First-principles data

GeIr2Se5 (P2/m), holes / HSE06 + spin-orbit coupling / maximum power factor per unit relaxation time (PF/τ) at room temperature: 12 ×10¹⁰ W/(m K² s) / maximum power factor per unit relaxation time (PF/τ) at 600 K: 19 ×10¹⁰ W/(m K² s) / maximum power factor per unit relaxation time (PF/τ) at 900 K: 25 ×10¹⁰ W/(m K² s)
Ti2Ca2S3O3 (Fmm2, #42) / LDA (remark: doubtful: it includes the strain energy of another functional's geometry) / E_f: -2.70 eV atom⁻¹
CaLaAgFeO6 (P1) / r2SCAN+U / magnetization M: 0.00 μB/atom
C-type La2O3, substitutional nitrogen on the oxygen site / r2SCAN with HSE06 band edges / luminescence band width at room temperature for capture of an electron by the defect with charge 0: 0.59 eV
C18H28N2O2 (P-1, #2) / r2SCAN+rVV10 / energy above the convex hull: 120 meV atom⁻¹ / energy of cohesion: 4.57 eV atom⁻¹ / density ρ: 1.30 g/cm^3
Y6Ag5 (Immm) / r2SCAN / bulk resistivity times mean free path along the axis where the product is largest: 33.9 ×10⁻¹⁶ Ω m²
diopside (MgCaSi2O6) (C2/c, #15), at 600 kelvin / r2SCAN / lattice component of thermal conductivity (κl): 4.2 W/(m K) / isotopically pure lattice thermal conductivity: 4.2 W/(m K) / lattice thermal conductivity of a polycrystal with 100 nm grains: 3.7 W/(m K) / phononic thermal diffusivity: 1.3 mm²/s / CV/V: 3.30 MJ/(m³ K) / anharmonic phonon line width in % of frequency (heat-capacity-weighted average): 2.7
K2UO4 (I4/mmm) / r2SCAN (remark: without LO-TO splitting) / top zone-centre optical mode: 689 1/cm